amorphous Si0.8Tm0.2O1.9 on 4H-SiC was studied in dielectric-dependent PBE0 (remark: a learned potential made the glass; 4f levels left out), where its calculated insulator gap equals 8.407 eV. Rh2Si on Si(001), with segregated Te was studied in r2SCAN with HSE06 band edges (remark: this method failed its lab check), where its electron barrier equals 0.49 eV and its hole barrier equals 0.63 eV. Mg3Zr5 (space group Pmm2) was studied in DFT (r2SCAN), where its volume equals 23.0 Å³/atom. Rb4MgU3O12 (space group Im-3m) was studied in r2SCAN shifted to the HSE06 gap with spin–orbit coupling, where its refractive index at long wavelengths equals 2.01, its electronic permittivity equals 4.03, its refractive index at 589 nm equals 2.07, its Abbe number equals 22, its onset of direct absorption at 1 per μm equals 3.49 eV and its calculated onset above band gap equals 0.12 eV. ZrAgAu (space group P-6m2) was studied in DFT (r2SCAN), where its resistivity times mean free path along worst axis equals 12.3 ×10⁻¹⁶ Ω m². Within r2SCAN with spin–orbit coupling, electrons in MgTi4(PO4)6 (space group R-3) (remark: The electrons are so heavy that they may hop rather than move in bands, which the calculation assumes) is found to have a highest power factor over relaxation time (300 K) of 2.4 ×10¹⁰ W/(m K² s), a highest power factor over relaxation time (600 K) of 2.7 ×10¹⁰ W/(m K² s) and a highest power factor over relaxation time (900 K) of 2.7 ×10¹⁰ W/(m K² s). Mn4Zn2CN (space group P-3m1) was studied in DFT (r2SCAN), where its mean Bader charge (Mn) equals 0.86 e, its mean Bader charge (Zn) equals -0.24 e, its mean Bader charge (C) equals -1.40 e and its mean Bader charge (N) equals -1.56 e. Ni7ZnAs2 (space group I4/mmm) was studied in DFT (r2SCAN), where its shear modulus equals 61.1 GPa, its Young's modulus equals 164 GPa, its Poisson ratio equals 0.35, its density equals 8.46 g/cm³, its hydrostatic bulk modulus equals 178 GPa and its universal anisotropy index equals 1.2. Within r2SCAN+U, Mg2Co3O8 (space group P-1) (temperature: 300 K) is found to have a cubic forces at classical thermal displacements percent of harmonic of 14, a four phonon percent of heat carrying phonons scattering of 5 and a tunnelling percent of conductivity of 2. Mn3(P2O7)2 (space group P-1) was studied in r2SCAN+U, where its energy above hull equals 54 meV/atom and its density equals 3.16 g/cm³. Au2SiSb (space group R-3m) was studied in DFT (r2SCAN), where its density of states within about 0.2 eV of the Fermi level equals 0.384 states/eV per atom, its mean Fermi velocity equals 11.10 10⁵ m/s, its Drude plasma energy (mean over directions) equals 8.613 eV, its Drude plasma energy (in the basal plane) equals 8.898 eV, its Drude plasma energy (along c) equals 8.013 eV and its resistivity times mean free path, ρλ (mean over directions) equals 8.473 10⁻¹⁶ Ω m². plutonium beryllide (space group Fm-3c) was studied in DFT (r2SCAN), where its formation energy equals -0.14 eV/atom. Experimentally, PuBe13 (Fm-3c) has a formation enthalpy of -35.7 kcal/mol (298 K). Cl on O's site in Sc2(SeO3)2(SeO4) (space group P21/c) (site 4e at 0.23 0.53 0.48) was studied in r2SCAN with HSE06 band edges, where its zero phonon line (electron capture at charge +1) equals 3.13 eV, its relaxation energy (electron capture at charge +1) equals 1.78 eV, its mean phonon energy (electron capture at charge +1) equals 48 meV, its lower bound on the Huang Rhys factor (electron capture at charge +1) equals 37.4, its classical barrier to nonradiative capture (electron capture at charge +1) equals 0.26 eV and its emission peak if radiative (electron capture at charge +1) equals 1.35 eV. Niobium at the tellurium position in α-tellurium dioxide (space group P41212) was studied in DD-RSH-CAM, where its relaxation energy (hole capture at charge 0) equals 1.41 eV, its mean phonon energy (hole capture at charge 0) equals 74 meV, its lower bound on the Huang Rhys factor (hole capture at charge 0) equals 18.9, its classical barrier to nonradiative capture (hole capture at charge 0) equals 0.55 eV and its emission peak if radiative (hole capture at charge 0) equals 1.76 eV. Zn2Mn2Nb2O9 (space group P-3c1) was studied in r2SCAN+U, where its energy above hull equals 21 meV/atom and its density equals 5.55 g/cm³. RbAmTe2 (space group R-3m) was studied in r2SCAN+rVV10, where its formation energy equals -1.42 eV/atom. Within SevenNet-0 (machine-learned potential), SbSO (space group I4/mmm) (pressurized to 6 GPa) is found to have a volume of 16.4 Å³/atom. PtGeS (space group Pca21) was studied in DFT (r2SCAN), where its highest polar longitudinal frequency equals 364 cm-1. Within DFT (r2SCAN), W5Mo (space group C2/m) is found to have an interband ε2 (3 eV) of 21 and an interband ε2 (5 eV) of 22. Within DFT (r2SCAN), Zr7N8 (space group P-1) is found to have a shear modulus of 153 GPa and a Young's modulus of 377 GPa. YbCN3H3 (space group P63/m) was studied in DFT (r2SCAN), where its absorption of a small sphere in water (400 to 700 nm) equals 10 μm²/μm³ and its absorption of a small sphere in water (700 to 1350 nm) equals 4.2 μm²/μm³. CsAuPuSe3 (space group Cmcm) was studied in r2SCAN+rVV10, where its formation energy equals -1.30 eV/atom. P63/mmc C(0001) on Fm-3m HfO2(111) was studied in r2SCAN+rVV10 with HSE06 band edges (remark: this method failed a lab check: a barrier's change between two metals on one substrate), where its electron barrier equals 1.83 eV and its hole barrier equals 3.60 eV. Measurements on the interface of C with HfO2 find a conduction band offset of 2.7 eV (in size, 120 C ALD film on H-terminated diamond) and a valence band offset of 2.6 eV (C's edge is the higher, 120 C ALD film on H-terminated diamond). The (10-10) surface of CrNi5 (space group P-62m) (3.7 Å film) was studied in MEAM (force field), where its surface energy equals 2.04 J/m2. Ba3Co2RuO9 (space group Cm) was studied in r2SCAN+U, where its elastic constant (C46) equals 3.3 GPa. Na2BaSiO4 (space group P21/m) was studied in DFT (r2SCAN), where its formation energy equals -2.69 eV/atom. Ni3VSeS3 (space group R3m) was studied in DFT (r2SCAN), where its elastic constant (C11) equals 79.5 GPa, its elastic constant (C12) equals 27.9 GPa, its elastic constant (C13) equals 41.4 GPa, its elastic constant (C33) equals 78.2 GPa, its elastic constant (C44) equals 33.7 GPa and its elastic constant (C14) equals 9.8 GPa. N on Ge's site in NbRhGe (space group F-43m) was studied in r2SCAN with HSE06 band edges (remark: further charges may be stable), where its unpaired electrons (charge +1) equals 0.00 and its unpaired electrons (charge -2) equals 1. ZrAlGe (space group Cmcm) was studied in DFT (r2SCAN), where its quadrupole coupling size (Al) equals 0.599 MHz, its highest NQR line (Al) equals 0.179 MHz, its field gradient Vzz (Ge) equals 16.0 ×10²¹ V/m², its field gradient's asymmetry (Ge) equals 0.37, its quadrupole coupling size (Ge) equals 76.0 MHz and its highest NQR line (Ge) equals 12.5 MHz. Within DFT (r2SCAN), Pb2(BO3)F (space group P63/m) is found to have a highest phonon frequency of 1344 cm-1, a mean phonon frequency of 368 cm-1, a Debye temperature of the mean phonon frequency of 706 K, a widest phonon gap of 273 cm-1, a zero point energy of 68.4 meV/atom and an isochoric specific heat at 298 K of 0.268 J/(g K). C12H19Ga (space group P-1) was studied in hybrid DFT (HSE06), where its calculated band gap equals 4.67 eV. Ba2Ge2Bi (space group Pmc21) was studied in DFT (r2SCAN), where its volume equals 36.8 Å³/atom.